First-principles data

When Ru4Rh2Pt3 in C2/m is calculated with r2SCAN, the states at Fermi level with spin-orbit coupling is 0.95 per eV per atom and the cohesive energy with spin-orbit coupling is 5.61 eV/atom.

When Y2CoAuC in #123 is calculated with r2SCAN, the states at Fermi level with spin-orbit coupling is 0.43 per eV per atom.

When Sr2InSn5 in #71 is calculated with r2SCAN, the states at Fermi level with spin-orbit coupling is 0.44 per eV per atom.

When Y2AlSn2 in Immm is calculated with r2SCAN, the states at Fermi level with spin-orbit coupling is 0.49 per eV per atom.

When Ti5Ta2Nb5 in #12 is calculated with r2SCAN, the states at Fermi level with spin-orbit coupling is 1.35 per eV per atom and the cohesive energy with spin-orbit coupling is 5.80 eV/atom.

When Dy3SnC in #221 is calculated with r2SCAN, the states at Fermi level with spin-orbit coupling is 0.40 per eV per atom.

We ran r2SCAN+rVV10 on KUS2 in #166 and found that its states at Fermi level with spin-orbit coupling is 0.13 per eV per atom.

When CeCdBi2 in #139 is calculated with r2SCAN+rVV10, the states at Fermi level with spin-orbit coupling is 0.71 per eV per atom.

When Cu5AuAl2 in #55 is calculated with r2SCAN, the states at Fermi level with spin-orbit coupling is 0.29 per eV per atom.

When LiTa3B8 in #191 is calculated with r2SCAN, the states at Fermi level with spin-orbit coupling is 0.22 per eV per atom and the cohesive energy with spin-orbit coupling is 6.74 eV/atom.

When Hf2Zr2Al3 in #191 is calculated with r2SCAN, the states at Fermi level with spin-orbit coupling is 0.38 per eV per atom and the cohesive energy with spin-orbit coupling is 5.35 eV/atom.

We ran r2SCAN on Ca3Pd9B2Bi in #164 and found that its states at Fermi level with spin-orbit coupling is 0.17 per eV per atom.

When LaGdAu2Ge2 in #156 is calculated with r2SCAN, the states at Fermi level with spin-orbit coupling is 0.15 per eV per atom.

When Hf4SiTe5 in C2/m is calculated with r2SCAN+rVV10, the states at Fermi level with spin-orbit coupling is 0.42 per eV per atom.

We ran r2SCAN on FeNi2Pt in #139 and found that its states at Fermi level with spin-orbit coupling is 0.86 per eV per atom and its cohesive energy with spin-orbit coupling is 4.91 eV/atom.

When Y2AlSn in Amm2 is calculated with r2SCAN, the states at Fermi level with spin-orbit coupling is 0.64 per eV per atom.

We ran r2SCAN on Pd15InSn4 in P4/mmm and found that its states at Fermi level with spin-orbit coupling is 0.47 per eV per atom.

We ran r2SCAN on CoPt5 in #123 and found that its states at Fermi level with spin-orbit coupling is 1.14 per eV per atom and its cohesive energy with spin-orbit coupling is 5.12 eV/atom.

We ran r2SCAN+rVV10 on Y8Sb4AsSe3 in #166 and found that its states at Fermi level with spin-orbit coupling is 0.33 per eV per atom.

We ran r2SCAN on BaAgAu10 in Pmmm and found that its states at Fermi level with spin-orbit coupling is 0.25 per eV per atom.

We ran r2SCAN on CaLaPdAu in Amm2 and found that its states at Fermi level with spin-orbit coupling is 0.60 per eV per atom.

We ran r2SCAN on Ta4Mn in I4/m and found that its states at Fermi level with spin-orbit coupling is 0.81 per eV per atom and its cohesive energy with spin-orbit coupling is 6.66 eV/atom.

When CaPtAl4 in #63 is calculated with r2SCAN, the states at Fermi level with spin-orbit coupling is 0.28 per eV per atom and the cohesive energy with spin-orbit coupling is 4.26 eV/atom.

When Ti4CrSb2 in #140 is calculated with r2SCAN, the states at Fermi level with spin-orbit coupling is 0.25 per eV per atom.